r²SCAN run on VPdCu (No. 129) finished: intraband plasma frequency = 4.56 eV, RMS Fermi velocity = 4.35 ×10⁵ m/s, λ × ρ0 = 11.2 ×10⁻¹⁶ Ω m², minimum plasma frequency = 3.96 eV, maximum plasma frequency = 4.84 eV, product of bulk resistivity and mean free path (ρ0λ) along the optimal axis = 9.98 ×10⁻¹⁶ Ω m²
r²SCAN run on SrPdSn2 (No. 63) finished: intraband plasma frequency = 4.31 eV, RMS Fermi velocity = 7.53 ×10⁵ m/s, λ × ρ0 = 20.9 ×10⁻¹⁶ Ω m², minimum plasma frequency = 4.05 eV, maximum plasma frequency = 4.47 eV, product of bulk resistivity and mean free path (ρ0λ) along the optimal axis = 18.5 ×10⁻¹⁶ Ω m²
r²SCAN run on SrIr4In8 (No. 139) finished: intraband plasma frequency = 4.11 eV, RMS Fermi velocity = 4.81 ×10⁵ m/s, λ × ρ0 = 16.2 ×10⁻¹⁶ Ω m², minimum plasma frequency = 3.31 eV, maximum plasma frequency = 4.46 eV, product of bulk resistivity and mean free path (ρ0λ) along the optimal axis = 14.2 ×10⁻¹⁶ Ω m²
r²SCAN run on LaCoRuGa2 (No. 119) finished: intraband plasma frequency = 2.09 eV, RMS Fermi velocity = 3.10 ×10⁵ m/s, λ × ρ0 = 37.5 ×10⁻¹⁶ Ω m², minimum plasma frequency = 1.85 eV, maximum plasma frequency = 2.20 eV, product of bulk resistivity and mean free path (ρ0λ) along the optimal axis = 34.8 ×10⁻¹⁶ Ω m²